boron fluoride oxide [Iba2] was studied in r2SCAN+D4, where its unit-cell volume (24 atoms) equals 221.3 Å³ and its volume per atom equals 9.220 Å³. Mo3 N6 Nb1 Zr2 [P3m1] was studied in MACE-MPA-0 (machine-learned potential), where its unit-cell volume equals 136.7 Å³ and its number of atoms in the cell equals 12. Within DFT-r2SCAN, Mg5 Pd4 Sc1 [P4/mmm] is found to have a unit-cell volume (10 atoms) of 172.1 Å³. Gd2Si2O7 [C2/m] was studied in PBE+U, where its unit-cell volume (Z = 2) equals 304.3 Å³. Within DFT-PBEsol, Cu2 Se2 Si1 Sr1 Te2 [C2] is found to have a unit-cell volume of 396.7 Å³, a number of formula units Z of 2 and a volume per atom of 24.79 Å³. Within DFT-PBE, ilmenite ferrous titanate [R-3] is found to have a unit-cell volume (hexagonal axes, 30 atoms) of 314.7 Å³ and a volume per atom of 10.49 Å³. aluminum orthophosphate [P6222] was studied in DFT-r2SCAN, where its unit-cell volume equals 256.1 Å³, its number of atoms in the cell equals 18 and its volume per atom equals 14.23 Å³. Within r2SCAN+rVV10, Ni1 Pt1 S2 [P41] is found to have a unit-cell volume (Z = 8) of 501.8 Å³. Within PET-OMAD-S (machine-learned potential), Nb3 Ta4 [R-3m] is found to have a unit-cell volume (hexagonal axes, Z = 3) of 370.0 Å³. Within DFT-r2SCAN, orthorhombic perovskite magnesium metatitanate [Pnma] is found to have a unit-cell volume (Z = 4) of 196.8 Å³. Within DFT-PBE, rock-salt cadmium(II) oxide is found to have a unit-cell volume (Z = 4) of 109.4 Å³. Within optB86b-vdW, YNiC2 [Amm2] is found to have a unit-cell volume of 96.32 Å³ and a number of formula units Z of 2. zirconium tin carbide MAX phase [P63/mmc] was studied in DFT-r2SCAN, where its unit-cell volume (Z = 2) equals 144.6 Å³. N2 Ta1 W1 [P3m1] was studied in PET-OMat-S (machine-learned potential), where its unit-cell volume equals 50.27 Å³, its number of atoms in the cell equals 4 and its volume per atom equals 12.57 Å³. Within PET-OMat-S (machine-learned potential), Co1 Si1 V1 [F-43m] is found to have a unit-cell volume of 159.3 Å³ and a number of formula units Z of 4. calcium titanium oxide [Pnma] was studied in DFT (LDA), where its unit-cell volume equals 213.6 Å³ and its number of atoms in the cell equals 20. ordered TiRu2Sn0.75Ge0.25 [Pm-3m] was studied in DFT-PBEsol, where its unit-cell volume equals 235.1 Å³ and its number of atoms in the cell equals 16. Within LAK, γ-molybdenum monocarbide is found to have a unit-cell volume (Z = 1) of 21.20 Å³. Within rev-vdW-DF2, Mo1 S3 Se1 W1 [P3m1] is found to have a unit-cell volume of 111.4 Å³ and a number of formula units Z of 1. Al4 Co3 Rh1 [Im-3m] was studied in DFT-PBE, where its unit-cell volume (16 atoms) equals 194.4 Å³ and its volume per atom equals 12.15 Å³. Within DFT-r2SCAN, B2 ScRh [Pm-3m] is found to have a unit-cell volume of 33.08 Å³ and a number of atoms in the cell of 2. L12 PtPd3 [Pm-3m] was studied in EAM (force field), where its unit-cell volume (4 atoms) equals 58.51 Å³. Within DFT-r2SCAN, Ba1 In1 Sn1 Zn2 [P4/nmm] is found to have a unit-cell volume of 253.7 Å³ and a number of atoms in the cell of 10. Au2 Ge2 Mg1 Ti1 [R3m] was studied in PET-OMAD-S (machine-learned potential), where its unit-cell volume (hexagonal axes, Z = 3) equals 338.7 Å³. Within MACE-MPA-0 (machine-learned potential), BaTaIrO6 [P312] is found to have a unit-cell volume of 145.3 Å³ and a number of atoms in the cell of 9. Within DFT-r2SCAN, La2Sn [I4/mmm] is found to have a unit-cell volume of 191.9 Å³ and a number of formula units Z of 2. Within DFT-PBEsol, gallium(III) nitride is found to have a unit-cell volume (4 atoms) of 45.40 Å³. Within DFT-r2SCAN, As1 O3 Sr1 [P1] is found to have a unit-cell volume (10 atoms) of 167.9 Å³. Within DFT-PBEsol, ordered AlP0.5Sb0.5 [R3m] is found to have a unit-cell volume (hexagonal axes) of 294.5 Å³ and a number of atoms in the cell of 12. C14H26NiO6 [P-1] was studied in r2SCAN+rVV10, where its unit-cell volume (47 atoms) equals 379.8 Å³. Br6 K1 Mn1 Ru1 [P312] was studied in r2SCAN+U+rVV10, where its unit-cell volume (Z = 1) equals 275.8 Å³ and its volume per atom equals 30.65 Å³. Within rev-vdW-DF2, GST-124 [R3m] is found to have a unit-cell volume (hexagonal axes, Z = 3) of 654.8 Å³ and a volume per atom of 31.18 Å³.